Simulation summary

At the r2SCAN level, Th₃CN₂ [P-3m1] shows a mass per unit volume of 11.29 g/cm^3, a formation energy with respect to competing phases of -2 meV atom⁻¹, a cohesion energy of 7.15 eV atom⁻¹ and a D(EF) of 0.37 per eV per atom.
According to r2SCAN+rVV10, Ta₃Ga₂ intermetallic [P4/mbm] has a mass per unit volume of 13.92 g/cm^3, a formation energy with respect to competing phases of -42 meV atom⁻¹, a cohesion energy of 6.60 eV atom⁻¹ and a D(EF) of 0.29 per eV per atom.
According to r2SCAN, mercury cadmium oxide (HgCdO₂) [Cm] has a mass per unit volume of 9.01 g/cm^3, a formation energy with respect to competing phases of 17 meV atom⁻¹ and a cohesion energy of 2.64 eV atom⁻¹.
At the PBEsol level, NbMo2 [P-3m1] shows a mass per unit volume of 9.878 g/cm^3, a mean nearest-neighbor separation of 2.739 Å, an a-axis length of 4.475 Å, a unit cell dimension c of 2.761 Å and an average of the 8 shortest interatomic distances from the Nb site of 2.750 Å.